Calculated properties

r2SCAN+D4 run on C15H7N5Se in P21, no. 4 finished: crystal density = 1.88 g cm⁻³, formation energy ΔEcp relative to the most competing phases = 285 meV per atom
DFT-HSE06 run on CrRbCs2F6 in Fm-3m, no. 225 finished: crystal density = 4.344 g cm⁻³, average nearest-neighbor distance = 2.272 angstrom, cell parameter a = 9.248 angstrom, mean Rb–neighbor distance (6 nearest neighbors) = 2.705 angstrom, mean Cs–neighbor distance (6 nearest neighbors) = 3.293 angstrom
r2SCAN+D4 run on BiAs in R32, no. 155 finished: crystal density = 7.66 g cm⁻³, electronic DOS g(EF) = 0.25 per eV per atom
r2SCAN+rVV10 run on MgCN2 in I-42d, no. 122 finished: crystal density = 1.98 g cm⁻³, cohesive energy (E_coh) = 5.46 eV/atom
DFT-r2SCAN run on KYS2 in I41/amd finished: crystal density = 3.16 g cm⁻³, formation energy ΔEcp relative to the most competing phases = 161 meV per atom, cohesive energy (E_coh) = 4.75 eV/atom
r2SCAN+rVV10 run on Sb2P3N7 in P-421m, no. 113 finished: crystal density = 5.15 g cm⁻³, cohesive energy (E_coh) = 4.35 eV/atom
r2SCAN+rVV10 run on K5As4 in P21, no. 4 finished: crystal density = 2.57 g cm⁻³, formation energy ΔEcp relative to the most competing phases = 74 meV per atom, cohesive energy (E_coh) = 2.38 eV/atom, electronic DOS g(EF) = 0.11 per eV per atom
a learned potential run on melt-quenched amorphous Si0.58Y0.42O1.56N0.15 finished: density (d) = 3.653 g cm⁻³, atomic number density = 73.940 atoms/nm³, average cation coordination number = 5.083